Calculations on ScMo3 in P4/nmm with DFT (PBEsol) yield a shear modulus of elasticity of 81 GPa and an elastic modulus of 206 GPa.
Calculations on gamma-GaSe in R3m, no. 160 with r2SCAN meta-GGA yield a Kurtz–Perry effective second-harmonic generation coefficient d_KP of 21.1 pm/V, a d_max for E(2ω) ∥ E(ω) of 30.6 pm/V and a Miller coefficient of 0.105 pm/V.